AM05 run on monoclinic Sr4YSc7O16 (Pm) (remark: doubtful: it includes the strain energy of another functional's geometry) finished: ΔE_mix vs. Pnma SrY2O4 and Pnma SrSc2O4 = 10.19 meV per atom